DFT results

We ran r2SCAN on v_O-v_O in monoclinic hafnium(IV) oxide [P21/c, No. 14] (remark: at or just beyond a band edge in HSE06) and found that its (3−/4−) defect level above the top of the valence band is 4.99 eV.

When Al_Sn in SrAu2SnSe4 [I222, No. 23] is calculated with HSE06, the (0/−) defect level above the top of the valence band is 0.04 eV and the (0/−) defect level below the bottom of the conduction band is 1.27 eV.

When F_O in Al2MgO4 glass (mean over sites) is calculated with HSE06 (remark: this method failed its lab check; a learned potential made the glass), the (0/−) defect level above the top of the valence band is 4.32 eV and the (0/−) defect level below the bottom of the conduction band is 0.85 eV.

When Mg on Nd's site in NdBi2O4Br [P4/mmm] is calculated with HSE06 (remark: 4f levels left out), the (2+/+) defect level above the top of the valence band is 0.56 eV, the (2+/+) defect level below the bottom of the conduction band is 1.57 eV, the (+/−) defect level above the top of the valence band is 0.71 eV and the (+/−) defect level below the bottom of the conduction band is 1.42 eV.

We ran r²SCAN with HSE06 band edges on O_i in barium aluminum niobate (Ba2AlNbO6) [Fm-3m, No. 225] and found that its (2+/+) defect level above the top of the valence band is 0.28 eV, its (2+/+) defect level below the bottom of the conduction band is 4.21 eV, its (+/0) defect level above the top of the valence band is 0.94 eV, its (+/0) defect level below the bottom of the conduction band is 3.55 eV, its (0/−) defect level above the top of the valence band is 3.53 eV and its (0/−) defect level below the bottom of the conduction band is 0.96 eV.

When interstitial N in MgZrN2 [I41/amd] is calculated with r²SCAN with HSE06 band edges (remark: further charges may be stable), the (3+/2+) defect level above the top of the valence band is 0.39 eV, the (3+/2+) defect level below the bottom of the conduction band is 1.21 eV, the (2+/+) defect level above the top of the valence band is 0.65 eV, the (2+/+) defect level below the bottom of the conduction band is 0.95 eV, the (+/0) defect level above the top of the valence band is 0.81 eV and the (+/0) defect level below the bottom of the conduction band is 0.79 eV.

When v_Ga-P_N in gallium mononitride (GaN) is calculated with HSE06 (remark: P_N–v_Ga can rearrange into a lower defect), the (−/2−) defect level above the top of the valence band is 2.41 eV, the (−/2−) defect level below the bottom of the conduction band is 0.78 eV, the (2−/3−) defect level above the top of the valence band is 2.90 eV and the (2−/3−) defect level below the bottom of the conduction band is 0.29 eV.

We ran r²SCAN+rVV10 with HSE06 band edges on N_S in BaPdS2 [Cmcm, No. 63] (remark: further charges may be stable) and found that its (+/0) defect level above the top of the valence band is 0.32 eV and its (+/0) defect level below the bottom of the conduction band is 0.87 eV.

When v_La in rhombohedral perovskite lanthanum aluminium oxide is calculated with HSE06, the (2−/3−) defect level above the top of the valence band is 0.87 eV and the (2−/3−) defect level below the bottom of the conduction band is 4.57 eV.

We ran r²SCAN with HSE06 band edges on interstitial H in Cu4SnP10 [R3m] and found that its (+/0) defect level above the top of the valence band is 0.77 eV, its (+/0) defect level below the bottom of the conduction band is 0.27 eV, its (0/−) defect level above the top of the valence band is 0.93 eV and its (0/−) defect level below the bottom of the conduction band is 0.11 eV.

When N on Se's site in YPSe3S [P-1] (site 2i at 0.12 0.53 0.77) is calculated with r²SCAN+rVV10 with HSE06 band edges, the (0/−) defect level above the top of the valence band is 0.80 eV and the (0/−) defect level below the bottom of the conduction band is 1.34 eV.

When Zn_Ag in AgZn3InS5 [P1, No. 1] (site 1a at 0.5 0.52 0.6) is calculated with r²SCAN with HSE06 band edges, the (+/0) defect level above the top of the valence band is 2.37 eV and the (+/0) defect level below the bottom of the conduction band is 0.03 eV.

When Ni on Sb's site in BiSb3O9 [P21/m] (site 4f at 0.47 0.01 0.7) is calculated with r²SCAN with HSE06 band edges, the (3+/2+) defect level above the top of the valence band is 0.18 eV, the (3+/2+) defect level below the bottom of the conduction band is 3.50 eV, the (0/−) defect level above the top of the valence band is 1.34 eV, the (0/−) defect level below the bottom of the conduction band is 2.34 eV, the (−/2−) defect level above the top of the valence band is 1.44 eV and the (−/2−) defect level below the bottom of the conduction band is 2.24 eV.

We ran r²SCAN with HSE06 band edges on Ni on As's site in SrAs2O6 [P-31m] and found that its (0/−) defect level above the top of the valence band is 2.00 eV, its (0/−) defect level below the bottom of the conduction band is 3.59 eV, its (−/2−) defect level above the top of the valence band is 4.42 eV, its (−/2−) defect level below the bottom of the conduction band is 1.17 eV and its (2−/3−) defect level above the top of the valence band is 5.17 eV.

When Sn_In in CdIn2GeAs4 [I-42m, No. 121] is calculated with DD-RSH-CAM, the (+/0) defect level above the top of the valence band is 0.54 eV and the (+/0) defect level below the bottom of the conduction band is 0.00 eV.

When N_Te in Ag2CdSiTe2Se2 [C2, No. 5] is calculated with HSE06, the (0/−) defect level above the top of the valence band is 0.07 eV and the (0/−) defect level below the bottom of the conduction band is 1.26 eV.

When Li on Ga's site next to interstitial Li in beta-Ga2O3 [C2/m] is calculated with HSE06 (remark: the host may rearrange around Li_Ga–Li_i(+2)), the (2+/+) defect level above the top of the valence band is 0.66 eV and the (2+/+) defect level below the bottom of the conduction band is 3.53 eV.

We ran r²SCAN with HSE06 band edges on Pm_Ca in Ca2VO4Cl [Pbcm, No. 57] (site 4c at 0.12 0.25 0) (remark: further charges may be stable; 4f levels left out) and found that its (+/0) defect level above the top of the valence band is 3.89 eV.

We ran r²SCAN+rVV10 with HSE06 band edges on N_Te in Ag2GeTeS2 [Imm2, No. 44] and found that its (0/−) defect level above the top of the valence band is 0.04 eV and its (0/−) defect level below the bottom of the conduction band is 0.95 eV.

When F_O in CaTa2O(P4O13)(P2O7) [C2/m, No. 12] (site 4i at 0.28 0 0.46) is calculated with r²SCAN with HSE06 band edges (remark: further charges may be stable; Its formation energy is below zero at every Fermi level, so either the crystal takes up this defect in bulk, or a competing phase that would limit it isn't listed), the (+/0) defect level above the top of the valence band is 3.80 eV and the (+/0) defect level below the bottom of the conduction band is 1.01 eV.

We ran HSE06 on O_F in silver fluorophosphate (Ag2PO3F) [C2/c, No. 15] (remark: further charges may be stable) and found that its (0/−) defect level above the top of the valence band is 0.72 eV and its (0/−) defect level below the bottom of the conduction band is 1.95 eV.

When Co_Zn in Li3Zn2SbO6 [C2/m, No. 12] is calculated with r²SCAN with HSE06 band edges, the (2+/+) defect level above the top of the valence band is 0.84 eV, the (2+/+) defect level below the bottom of the conduction band is 3.71 eV, the (+/0) defect level above the top of the valence band is 2.44 eV, the (+/0) defect level below the bottom of the conduction band is 2.11 eV, the (0/−) defect level above the top of the valence band is 4.47 eV and the (0/−) defect level below the bottom of the conduction band is 0.07 eV.

When Dy_Zn in ZnRhF5 [C2/c, No. 15] is calculated with HSE06 (remark: further charges may be stable; 4f levels left out), the (+/0) defect level above the top of the valence band is 2.52 eV and the (+/0) defect level below the bottom of the conduction band is 0.71 eV.

We ran DD-RSH-CAM on Br vacancy in La2NBr2F [Ibam] and found that its (+/0) defect level above the top of the valence band is 3.69 eV, its (+/0) defect level below the bottom of the conduction band is 0.86 eV, its (0/−) defect level above the top of the valence band is 4.39 eV and its (0/−) defect level below the bottom of the conduction band is 0.17 eV.

When Sm_Sr in brownmillerite Sr2In2O5 is calculated with HSE06 (remark: 4f levels left out), the (+/0) defect level above the top of the valence band is 2.28 eV and the (+/0) defect level below the bottom of the conduction band is 0.03 eV.

When v_Cl in rubidium tetrachlorocadmate (Rb2CdCl4) [I4/mmm, No. 139] (site 4e at 0 0 0.16) is calculated with DD-RSH-CAM, the (+/−) defect level above the top of the valence band is 5.29 eV and the (+/−) defect level below the bottom of the conduction band is 1.69 eV.

We ran HSE06 on Ag_i in Nb2O5 glass (mean over sites) (remark: this method failed its lab check; a learned potential made the glass) and found that its (3+/2+) defect level above the top of the valence band is 1.83 eV, its (3+/2+) defect level below the bottom of the conduction band is 2.48 eV, its (2+/+) defect level above the top of the valence band is 1.11 eV, its (2+/+) defect level below the bottom of the conduction band is 3.21 eV, its (3+/+) defect level above the top of the valence band is 1.47 eV and its (3+/+) defect level below the bottom of the conduction band is 2.84 eV.

When Mg on Al's site next to interstitial H in θ-Al2O3 [C2/m] is calculated with HSE06, the (+/0) defect level above the top of the valence band is 0.16 eV, the (+/0) defect level below the bottom of the conduction band is 6.41 eV, the (0/2−) defect level above the top of the valence band is 4.97 eV and the (0/2−) defect level below the bottom of the conduction band is 1.60 eV.

When Sr vacancy in Sr2TbAlSe5 [Cmc21] (site 4a at 0 0.12 0) is calculated with DD-RSH-CAM (remark: further charges may be stable; 4f levels left out), the (2+/0) defect level above the top of the valence band is 0.79 eV, the (2+/0) defect level below the bottom of the conduction band is 2.10 eV, the (0/2−) defect level above the top of the valence band is 0.86 eV and the (0/2−) defect level below the bottom of the conduction band is 2.03 eV.

When O_Bi in Ca5Bi3F [I4/mcm, No. 140] (site 8h at 0.34 0.84 0) is calculated with r²SCAN+rVV10 with HSE06 band edges, the (+/0) defect level above the top of the valence band is 0.05 eV and the (+/0) defect level below the bottom of the conduction band is 0.37 eV.

We ran r²SCAN+rVV10 with HSE06 band edges on Al_Mg in MgZnSe2 [P-4m2, No. 115] (remark: further charges may be stable) and found that its (+/0) defect level above the top of the valence band is 2.90 eV and its (+/0) defect level below the bottom of the conduction band is 0.04 eV.

We ran r²SCAN with HSE06 band edges on Li on Mg's site in Ba2MgSi2O7 [C2/c] (remark: further charges may be stable) and found that its (0/−) defect level above the top of the valence band is 1.75 eV and its (0/−) defect level below the bottom of the conduction band is 4.51 eV.